DFT results

We ran DFT (r2SCAN) on Mg4PdPt in C2/m and found that its permittivity at 633 nm (ε1) is -9.6 and its permittivity at 633 nm (ε2) is 11.

When the (100) surface of PbUF6 in Fm-3m is calculated with the study of adsorption in HSE06+D4 (starting from r2SCAN+rVV10's structures), the adsorption energy of CO by HSE06+D4 is -0.22 eV.

We ran DFT (r2SCAN) on HfCuSn2 in P4/nmm and found that its field gradient Vzz (Hf) is -7.26 ×10²¹ V/m², its field gradient's asymmetry (Hf) is 0.00, its quadrupole coupling size (Hf) is 592 MHz, its highest NQR line (Hf) is 127 MHz, its field gradient Vzz (Cu) is -0.12 ×10²¹ V/m² and its field gradient's asymmetry (Cu) is 0.00.

When the InAuSb2 (11-20) surface in P3m1 (6.4 Å thick layer) is calculated with DFT-PBEsol, the surface ionization energy is 4.69 eV.

We ran DFT (r2SCAN) on Nb4CrRu3 in P4/mmm (remark: metallic, and in good metals electrons carry most of the heat) and found that its bulk over shear modulus is 3.91, its longitudinal sound speed is 5.75 km/s, its transverse sound speed is 2.51 km/s, its mean sound speed is 2.83 km/s, its Debye temperature is 338 K and its minimum lattice thermal conductivity is 0.96 W/(m K).

When Mg8RhSn2 in Immm is calculated with DFT (r2SCAN), the bulk modulus is 49 GPa.

As measured, Co2B (I4/mcm) has a resistivity of 33 μΩ cm (298 K). When Co2B in Fddd is calculated with DFT-PBEsol, the resistivity at 300 K (a) is 26 μΩ cm, the resistivity at 300 K (b) is 22 μΩ cm and the resistivity at 300 K (c) is 37 μΩ cm.

We ran r2SCAN+U shifted to the HSE06 gap on Co3NbO8 in Cc and found that its refractive index at long wavelengths is 2.70, its electronic permittivity is 7.28, its refractive index at 589 nm is 3.09, its birefringence at long wavelengths is 0.255, its birefringence at 589 nm is 0.430 and its onset of direct absorption at 1 per μm is 2.28 eV.

When Ir3In in Pm-3m (keeping the Pt3In lattice) is calculated with hybrid DFT (HSE06) (remark: without LO-TO splitting), the top optical phonon is 182 cm-1.

We ran SG4 on WCo in P4/mmm and found that its density of states within about 0.2 eV of the Fermi level is 0.623 states/eV per atom, its mean Fermi velocity is 5.084 10⁵ m/s, its Drude plasma energy (mean over directions) is 6.388 eV, its Drude plasma energy (in the basal plane) is 6.782 eV, its Drude plasma energy (along c) is 5.516 eV and its resistivity times mean free path, ρλ (mean over directions) is 7.734 10⁻¹⁶ Ω m².

We ran r2SCAN+U+rVV10 on KMnRhCl6 in P312 and found that its mean Bader basin volume (K) is 21.6 Å³, its mean Bader basin volume (Mn) is 11.3 Å³, its mean Bader basin volume (Rh) is 13.2 Å³ and its mean Bader basin volume (Cl) is 30.2 Å³.

When Rb2KCoF6 in C2/m is calculated with r2SCAN+U, the mean Bader basin volume (Rb) is 26.2 Å³, the mean Bader basin volume (K) is 17.5 Å³, the mean Bader basin volume (Co) is 7.1 Å³ and the mean Bader basin volume (F) is 15.7 Å³.

When NdRu3B2 in P6/mmm is calculated with DFT (r2SCAN), the field gradient Vzz (Ru) is -6.47 ×10²¹ V/m², the field gradient's asymmetry (Ru) is 0.96, the quadrupole coupling size (Ru) is 72.0 MHz, the highest NQR line (Ru) is 19.1 MHz, the field gradient Vzz (B) is -0.14 ×10²¹ V/m² and the field gradient's asymmetry (B) is 0.00.

When CaFeNiSi2 in I-4m2 is calculated with DFT (r2SCAN) (remark: metallic, and in good metals electrons carry most of the heat), the bulk over shear modulus is 1.58, the longitudinal sound speed is 6.28 km/s, the transverse sound speed is 3.68 km/s, the mean sound speed is 4.08 km/s, the Debye temperature is 488 K and the minimum lattice thermal conductivity is 1.2 W/(m K).

When MnSiO3 clinopyroxene is calculated with r2SCAN+U, the elastic constant (C46) is -6.3 GPa.

We ran DFT (r2SCAN) on La5In2Si2 in Cmce and found that its net moment is 0.00 μB/atom.